At the r²SCAN+U+rVV10 shifted to the HSE06 gap level, Rb2NaVI6 (space group C2/m) shows a n (λ = 589 nm, E at 50° to a) of 2.00, an index of refraction at 589 nm for light polarized 38° from the c-axis of 2.34 and a refractive index n_b at 589 nm of 2.76.